DFT results

DFT (LDA) gives Ta2ZrC3 (I4/mmm) a volume of the unit cell of 135.2 Å³, a number of atoms in the cell of 12 and a volume per atom of 11.26 Å³.